DFT results

Crystal & Space group & Functional & Result \\
\hline
Li₇TaO₆ & R3 & DFT (r2SCAN) & hydrostatic piezoelectric coefficient d_h 1.0 pC/N; lowest principal piezoelectric d coefficient (E ∥ polar axis) 0.0 pC/N; largest shear component of the piezoelectric tensor d_ij 12.3 pC/N; highest piezoelectric coupling k² for thickness-shear vibration 6.8 % \\
KNa₂Nb₃O₉ & P3c1 & r²SCAN+rVV10 & hydrostatic piezoelectric coefficient d_h 16.4 pC/N; lowest principal piezoelectric d coefficient (E ∥ polar axis) 1.3 pC/N; largest shear component of the piezoelectric tensor d_ij 228.2 pC/N; highest piezoelectric coupling k² for thickness-shear vibration 69.9 % \\
lithium dihydrogen phosphate & Pna2₁ & DFT (r2SCAN) & hydrostatic piezoelectric coefficient d_h 5.0 pC/N; lowest principal piezoelectric d coefficient (E ∥ polar axis) 0.5 pC/N; largest shear component of the piezoelectric tensor d_ij 7.6 pC/N; highest piezoelectric coupling k² for thickness-shear vibration 3.3 % \\
Li₂AlCl₅ & P2₁ & r²SCAN+rVV10 & hydrostatic piezoelectric coefficient d_h 4.3 pC/N; lowest principal piezoelectric d coefficient (E ∥ polar axis) -9.4 pC/N; largest shear component of the piezoelectric tensor d_ij 21.9 pC/N; highest piezoelectric coupling k² for thickness-shear vibration 7.7 % \\
K2BaSnS4 & Cm & r²SCAN+rVV10 & hydrostatic piezoelectric coefficient d_h 3.7 pC/N; largest shear component of the piezoelectric tensor d_ij 61.4 pC/N; highest piezoelectric coupling k² for thickness-shear vibration 28.0 % \\
lithium zinc iodide & Pmn2₁ & r²SCAN+rVV10 & hydrostatic piezoelectric coefficient d_h 1.9 pC/N; lowest principal piezoelectric d coefficient (E ∥ polar axis) -7.5 pC/N; largest shear component of the piezoelectric tensor d_ij 14.4 pC/N; highest piezoelectric coupling k² for thickness-shear vibration 3.1 % \\